Computed values

At the r2SCAN meta-GGA level, O7S3Si2Sm4 in I41/amd shows an effective mass of conduction electrons within the a–b plane of 2.9 mₑ and an electron effective mass along c of 1.1 mₑ.
According to r2SCAN meta-GGA, calcium diazide (Ca(N3)2) in Fddd (300 K) has an isochoric heat capacity per unit volume of 2.10 MJ/(m³ K).
At the r2SCAN meta-GGA level, Fr2O7SrTa2 in I4/mmm shows an energy above the convex hull of 0.0 meV atom⁻¹, a density of 8.17 g/cm^3 and a formation energy with SOC of -2.920 eV atom⁻¹.
At the r2SCAN meta-GGA level, N2Sc3 in P-3m1 (biaxially strained by +1.5% in the (0001) plane) shows a DOS within ~0.2 eV of EF of 0.328 states/eV per atom, an energy difference ΔE with respect to the unstrained lattice of 7.106 meV atom⁻¹ and a mean in-plane stress σ∥ (positive = tensile) of 5.224 GPa.
According to PET-OMAD-S (machine-learned potential), Ta9Sn2Pb in C2/m (-3.6% biaxial strain in the (100) plane) has a lowest zone-center optical phonon frequency (negative if imaginary) of 68.60 cm-1.
According to r2SCAN meta-GGA, AsMg2P3Si2 in C2 (600 K) has a phonon thermal conductivity of 8.9 W/(m K), a phonon thermal conductivity of the isotopically pure crystal of 9.0 W/(m K), a lattice contribution to the thermal conductivity with 100 nm grains of 4.9 W/(m K), a lattice heat diffusivity of 4.8 mm²/s, an isochoric heat capacity per unit volume of 1.85 MJ/(m³ K) and a heat-capacity-weighted anharmonic linewidth (% of frequency) of 1.5.
According to r2SCAN+SOC, Hg2CdTeSe2 in Cmc21 (remark: The undoped crystal's own electrons and holes change the coefficient by 10 μV/K or more up to 10¹⁹ per cm³ at 300 K, up to 10²⁰ at 600 K and up to 10²⁰ at 900 K, and the second set's often at heavier doping and lower temperature too. Those values, of which some even have their sign reversed, hang on the gap, and on giving electrons and holes the same relaxation time. r2SCAN usually makes a gap too narrow. HSE06 gives these bands a gap of 0.29 eV) has a c-axis Seebeck coefficient αc (undoped, T = 300 K) of -94 μV/K, a c-axis Seebeck coefficient αc (undoped, T = 600 K) of -91 μV/K and a c-axis Seebeck coefficient αc (undoped, T = 900 K) of -87 μV/K.
At the r2SCAN+SOC level, holes in T-yttrium orthotantalate in I41/a shows a highest power factor normalised by the relaxation time at room temperature of 23 ×10¹⁰ W/(m K² s), a highest power factor normalised by the relaxation time at 600 K of 36 ×10¹⁰ W/(m K² s) and a highest power factor normalised by the relaxation time at 900 K of 37 ×10¹⁰ W/(m K² s).
According to r2SCAN meta-GGA, Ba4InIrO8 in Cmmm has a T_MFA of 22 K and a Curie–Weiss θ of -24 K.
At the r2SCAN with HSE06 band edges level, Al on Si's site in Zn2Si2SbAs3 in C2 (in the growth that favours it most) shows a ΔEf(q = 0) with the Fermi energy at the VBM of 0.60 eV and a ΔEf(q = -1) with the Fermi energy at the VBM of 0.62 eV.
At the r2SCAN+rVV10 shifted to the HSE06 gap level, RbHoSnI6 in P312 shows a RI (long-wavelength limit) of 2.10, an optical permittivity ε_opt of 4.40, a refractive index at 589 nm of 2.23, a long-wavelength birefringence of 0.068, a birefringence at 589 nm of 0.104 and an Abbe number (νd) of 11.
At the r2SCAN meta-GGA level, IrMoPt2 in Pmm2 shows a mean Bader charge on molybdenum atoms of 1.08 e, a mean Bader charge on iridium atoms of -0.36 e and a mean Bader charge on platinum atoms of -0.36 e.